First-principles data

Li1 O8 Ru2 Sr1 (C2/m, no. 12)
functional: r2SCAN
Ru local moment: 0.58 Bohr magnetons

Ca3 Nb1 O6 (P2_1/c, no. 14)
functional: r2SCAN
net magnetization: 0.088 T
electron spin polarisation at ε_F: -100 %

GeV4S8 (I-4m2)
functional: r2SCAN
Ge 4s orbital occupancy per atom: 1.3
occupied Ge 4s band centre relative to the VBM: -10.72 eV
Ge 4p orbital occupancy per atom: 2.1
V 3d orbital occupancy per atom: 3.8
occupied V 3d band centre relative to the VBM: -2.04 eV
S 3p orbital occupancy per atom: 4.6

molybdenum trioxide (MoO3) (P2/c, no. 13)
functional: r2SCAN
remark: no self-trapped carrier was found
stabilization energy due to electron self-trapping: 0.00 eV

Cu3 O8 Pb2 Sm1 Sr2 (P4/mmm, no. 123)
functional: r2SCAN+U
Sr-site V_zz: -1.68 ×10²¹ V/m²
asymmetry parameter of the electric field gradient at Sr: 0.00
magnitude of the Sr quadrupole coupling constant: 12.4 MHz
highest-frequency Sr NQR line: 2.06 MHz
Pb-site V_zz: -63.6 ×10²¹ V/m²
asymmetry parameter of the electric field gradient at Pb: 0.00

Hf1 Rb3 Sc2 Te6 (C2/m, no. 12)
functional: r2SCAN+rVV10
volume: 33 Å³ per atom

Ti5 Zn1 (P4/mmm, no. 123)
functional: r2SCAN
crystal density: 5.043 g/cm^3
⟨d_NN⟩: 2.828 angstrom
length of lattice vector a: 2.906 angstrom
c lattice constant: 11.88 angstrom
mean Zn-site bond distance (CN = 12): 2.820 angstrom

Ag4 F1 Se1 (P2_1/m, no. 11)
functional: r2SCAN
optical dielectric constant (real part, 633 nm): 5.7
imaginary part of the relative permittivity at 633 nm: 8.1